Calculated properties

| Compound | Space group | Functional | Remark | Result |
|---|---|---|---|---|
| SrFe$_{2}$S$_{4}$ | I4/m, #87 | TASK | - | net magnetic moment 0.00 μB per formula unit |
| CsU$_{2}$O$_{6}$ | P-1, #2 | r2SCAN+U | - | total magnetic moment 0.25 μB per formula unit |
| NpFe$_{2}$Ge$_{2}$ | I4/mmm, #139 | DFT-LDA | another spin order may be lower | magnetic moment 2.83 μB/formula unit |
| Sc$_{2}$RuCu | P4/mmm, #123 | r2SCAN meta-GGA | - | total spin moment 0.00 μB/formula unit |